We ran HSE on orthorhombic RaHgF5 (radium mercury fluoride) (Immm, no. 71) and found that its maximum absolute local magnetic moment on Hg (atomic-sphere integration) is 0.36 μB and its maximum absolute local magnetic moment on F (atomic-sphere integration) is 0.18 μB.
We ran HSE on Ta on the Ti site (Ta_Ti) in glassy SrTiO3 (mean over sites) (remark: this method failed its lab check; a learned potential made the glass; only 1 of 6 sites gave a value) and found that its effective on-site correlation energy U at charge 0 is -0.09 eV.
We ran r2SCAN+rVV10 on monoclinic C16H13BBrNO2 (P21, no. 4) and found that its absolute value of the nuclear quadrupole coupling constant of nitrogen is 4.60 MHz, its frequency of the uppermost N NQR line is 3.70 MHz, its main component V_zz of the EFG tensor at Br is 72.4 ×10²¹ V/m², its Br-site field-gradient asymmetry parameter is 0.09, its absolute value of the nuclear quadrupole coupling constant of bromine is 541 MHz and its frequency of the uppermost Br NQR line is 271 MHz.
When monoclinic Gd5O4(TeO3)2Br3 (C2/m, no. 12) is calculated with r²SCAN, the energy above hull (E_hull) is 0.0 meV atom⁻¹, the cohesive energy is 5.62 eV per atom, the D_calc is 6.65 g/cm3 and the formation enthalpy with spin-orbit coupling is -2.759 eV per atom.
When La5Pd6 (Cmmm) is calculated with r²SCAN, the unscreened Drude plasma frequency ħω_p is 3.34 eV, the minimum principal-axis bare plasma energy ħω_p,min is 2.89 eV, the lowest plasmon energy ħω_pl is 10.47 eV, the total solar absorptance of an opaque surface is 47 %, the visible transmittance T_vis at a film thickness of 10 nm is 29 % and the width of the hyperbolic region is 0.00 eV.
When a (100)-oriented surface of orthorhombic CuGe2P3 (Imm2, no. 44) (7.6 Å film) is calculated with r2SCAN+rVV10, the work function is 5.15 eV.
We ran r2SCAN+rVV10 on monoclinic IrPSeS3 (C2/m, no. 12) and found that its CB effective mass m_n* within the layers is 0.73 m_e, its electron effective mass for density of states calculations is 2.8 m_e, its effective conduction band density of states (300 K) is 1.2e+20 per cm³, its energy separation between the two lowest conduction bands is 0.28 eV, its m_h* is 1.2 m_e and its m_h* (∥ layers) is 0.89 m_e.
When cubic NbFeSb (niobium iron antimonide) (F-43m, no. 216) is calculated with GGA-PBEsol, the C33 is 341 GPa, the C44 is 71.2 GPa and the C66 is 71.2 GPa.
When hexagonal Ti10Ga3As3 (titanium gallium arsenide) (P-62m, no. 189) is calculated with r²SCAN, the orbital-resolved DOS at E_F for Ti 3d (eV⁻¹ per Ti atom) is 0.79, the orbital-resolved DOS at E_F for Ga 4s (eV⁻¹ per Ga atom) is 0.004, the orbital-resolved DOS at E_F for Ga 4p (eV⁻¹ per Ga atom) is 0.077, the orbital-resolved DOS at E_F for As 4s (eV⁻¹ per As atom) is 0.004 and the orbital-resolved DOS at E_F for As 4p (eV⁻¹ per As atom) is 0.049.
We ran r²SCAN on tetragonal ScPd7Si2 (scandium palladium silicide) (I4/mmm, no. 139) and found that its unscreened Drude plasma frequency ħω_p is 4.04 eV, its minimum principal-axis bare plasma energy ħω_p,min is 3.82 eV, its total solar absorptance of an opaque surface is 43 %, its visible transmittance T_vis at a film thickness of 10 nm is 18 %, its width of the hyperbolic region is 0.00 eV and its mean imaginary part of the interband dielectric function from 800 to 2500 nm is 28.
We ran r2SCAN+rVV10 on the fcc Pt(111)/trigonal La2O2S(01-11) interface (remark: this method failed a lab check: work of separation) and found that its W_sep is 1.56 J/m2.
When orthorhombic CsLiCe2S4 (cesium lithium cerium sulfide) (Cmcm, no. 63) is calculated with r2SCAN+rVV10, the total magnetic moment per atom is 0.00 μB per atom.